r2SCAN meta-GGA predicts that Ti6NbZn5(010) in Cmmm (top layer Ti2Zn2, then Ti2NbZn) has an outward relaxation of surface Ti atoms relative to the slab center of -0.14 Å.
r²SCAN+U predicts that the (001) surface of Co3AsO8 in C2/m (ending in half a plane of As over 3 O) has an outward relaxation of surface As atoms relative to the slab center of -0.05 Å.